Formula & Space group & Functional & Result \\
\hline
hexagonal VCoIr & P6_3/mmc & DFT (r2SCAN) & average interband ε₂ between 800 and 2500 nm 39 \\
tetragonal Ba2CaPt4Bi3 & P-4m2 & r²SCAN+rVV10 & average net Bader charge per Ba atom 1.29 e; average net Bader charge per Ca atom 1.34 e; average net Bader charge per Pt atom -1.12 e; average net Bader charge per Bi atom 0.18 e \\
trigonal Ca3Mg2Cu2Sb4 & P-3m1 & r²SCAN+rVV10 & modulus of the copper nuclear quadrupole coupling e²Qq/h 31.4 MHz; highest NQR transition frequency for Cu 15.7 MHz \\
monoclinic Tl2AgGa3Al4S12 & P2_1 & DFT (r2SCAN) & theoretical bandgap 3.04 eV \\